1. Hf5CN4 (space group I4/m): r²SCAN magnetic moment 0.00 μB/formula unit